First-principles data

- FeCo6Ni5 (Immm): r2SCAN unit cell volume (Z = 2) 258.2 Å³
- LiBaGaF6 (P-31c): PBE unit cell volume 274.7 Å³, number of formula units Z 2
- ZrIBr (R-3m): PBE unit cell volume (hexagonal axes) 1160 Å³, number of atoms in the cell 36
- Zn3S2Cl2 (Cm): r2SCAN unit cell volume (28 atoms) 633.1 Å³, volume per atom 22.61 Å³